Simulation summary

Task: estimate the PET-OMAD-S (machine-learned potential) result for AlInS3 (space group #194).
Answer: cell volume (Z = 2) 204.2 Å³